| Crystal | Symmetry | Theory | Shear modulus G [GPa] | Young's modulus [GPa] | Poisson's ratio | D$_{calc}$ [g/cc] | Bulk modulus of elasticity [GPa] | Universal elastic anisotropy index |
|---|---|---|---|---|---|---|---|---|
| Cu$_{12}$GeSi$_3$ | P4/mmm, #123 | r2SCAN meta-GGA | 61.7 | 164 | 0.33 | 8.07 | 158 | 0.41 |